compound	space group	method	result
Li2TlAlO4	I-42m	r2SCAN meta-GGA	hole mass (in the ab plane) 2.5 m_e; hole mass (along c) 6.0 m_e
CdInSbSe	R3m	r2SCAN+rVV10	hole mass (in the ab plane) 0.26 m_e; hole mass (along c) 2.1 m_e
LiYCr2O8	I-4m2	r2SCAN meta-GGA	hole mass (in the ab plane) 3.9 m_e; hole mass (along c) 9.1 m_e
NaHSO4	P21/c	r2SCAN meta-GGA	hole mass (at 3° from c) 8.7 m_e; hole mass (along b) 38 m_e
InCm2SbO7	Imma	r2SCAN meta-GGA	hole mass (along a) 1.3 m_e; hole mass (along b) 5.8 m_e; hole mass (along c) 8.6 m_e
Rb2Na2ThTe4	C2/m	r2SCAN+rVV10	hole mass (along b) 0.50 m_e; hole mass (at 9° from a) 3.1 m_e; hole mass (at 9° from the normal to the ab plane) 13 m_e
C28H20N2	P-1	r2SCAN+rVV10	hole mass (at 5° from b) 2.8 m_e; hole mass (at 21° from the normal to the ab plane) 26 m_e
GaCmO3	Pnma	r2SCAN meta-GGA	hole mass (along b) 5.6 m_e; hole mass (along a) 6.7 m_e; hole mass (along c) 8.1 m_e
CsCuF4	I4/mcm	r2SCAN meta-GGA	hole mass (in the ab plane) 20 m_e; hole mass (along c) 10 m_e
ordered Sr0.5Ca2.5Sb2	C2/m	r2SCAN+rVV10	hole mass (at 2° from c) 0.21 m_e; hole mass (along b) 0.88 m_e; hole mass (at 2° from the normal to the bc plane) 7.4 m_e
Gd3InO6	R-3	r2SCAN meta-GGA	hole mass (in the ab plane) 3.8 m_e; hole mass (along c) 5.7 m_e
Pr2SbO5F	P21/c	r2SCAN meta-GGA	hole mass (along b) 3.4 m_e; hole mass (at 12° from c) 6.8 m_e; hole mass (at 12° from the normal to the bc plane) 28 m_e
Li4FeHfO6	C2	r2SCAN+U	hole mass (at 16° from the normal to the ab plane) 1.7 m_e; hole mass (along b) 1.8 m_e; hole mass (at 16° from a) 32 m_e
Rb6Be8O11	P-1	r2SCAN meta-GGA	hole mass (along [101]) 4.0 m_e; hole mass (at 23° from [10−1]) 28 m_e
Tl2BaThS4	P2/m	r2SCAN+rVV10	hole mass (at 2° from the normal to the ab plane) 0.32 m_e; hole mass (along b) 0.48 m_e; hole mass (at 2° from a) 0.94 m_e
Ra2MgF6	I4/mmm	r2SCAN meta-GGA	hole mass (in the ab plane) 3.0 m_e